{"compound": "BiScO3", "space_group": "R3c, No. 161", "method": "DFT (r2SCAN)", "volume of the conventional unit cell (hexagonal axes, Z = 6) [Å³]": 414.0}
{"compound": "Cu2AlGaO4", "space_group": "P-3m1", "method": "DFT-PBEsol", "unit cell volume [Å³]": 83.45, "number of formula units Z": 1}
{"compound": "NiPt", "space_group": "P-6m2", "method": "MEAM (force field)", "unit cell volume (Z = 1) [Å³]": 26.45}
{"compound": "CsCd2BO3Cl2", "space_group": "R32, No. 155", "method": "r²SCAN+D3(BJ)", "unit cell volume (hexagonal axes) [Å³]": 716.8, "number of formula units Z": 3}
{"compound": "Zn2In2NbN5", "space_group": "Cmc2_1, No. 36", "method": "DFT (r2SCAN)", "cell volume V [Å³]": 564.8, "number of formula units Z": 4}
{"compound": "LiCaAl", "space_group": "Pnma, No. 62", "method": "DFT-PBEsol", "unit-cell volume (12 atoms) [Å³]": 268.1}
{"compound": "CuHgO2", "space_group": "P3m1, No. 156", "method": "DFT-PBEsol", "cell volume (4 atoms) [Å³]": 54.50}
{"compound": "CaHg2TiCl6", "space_group": "Fm-3m, No. 225", "method": "r²SCAN+rVV10", "unit cell volume [Å³]": 1045, "number of atoms in the cell": 40}
{"compound": "HgBe7Te8", "space_group": "P-42m, No. 111", "method": "DFT (r2SCAN)", "cell volume V (16 atoms) [Å³]": 384.8, "volume per atom [Å³]": 24.05}
{"compound": "Ga5AlSb6", "space_group": "P3m1", "method": "DFT (r2SCAN)", "volume of the conventional unit cell [Å³]": 347.5, "number of atoms in the cell": 12}
{"compound": "Sr2SnZrS2O4", "space_group": "I4/m, No. 87", "method": "DFT (LDA)", "unit cell volume (Z = 2) [Å³]": 326.1}
{"compound": "W2GeSi3", "space_group": "P4/mmm", "method": "DFT-PBEsol", "volume of the conventional unit cell [Å³]": 164.9, "number of formula units Z": 2, "volume per atom [Å³]": 13.74}
{"compound": "ScRhCu2", "space_group": "P3, No. 143", "method": "DFT (r2SCAN)", "volume of the unit cell [Å³]": 1129, "number of formula units Z": 20, "volume per atom [Å³]": 14.11}
{"compound": "CaF2", "space_group": "Fm-3m, No. 225", "method": "SevenNet-0+D3(BJ) (machine-learned potential)", "unit cell volume (Z = 4) [Å³]": 164.1, "volume per atom [Å³]": 13.67}
{"compound": "HfVW2", "space_group": "Cmmm, No. 65", "method": "hybrid DFT (HSE06)", "volume of the unit cell (8 atoms) [Å³]": 130.5}
{"compound": "LaTi2PdRh", "space_group": "Fmm2", "method": "mBEEF", "conventional cell volume [Å³]": 401.8, "number of atoms in the cell": 20}